DFT results

compound & space group & functional & F_vib including zero-point energy at 50 K [meV/atom] & F_vib including zero-point energy at 100 K [meV/atom] & F_vib including zero-point energy at 200 K [meV/atom] & F_vib including zero-point energy at 298 K [meV/atom] & F_vib including zero-point energy at 600 K [meV/atom] & F_vib including zero-point energy at 1000 K [meV/atom] \\
\hline
LuPd2Sn & Fm-3m & r²SCAN & 16 & 9 & -22 & -65 & -240 & -533 \\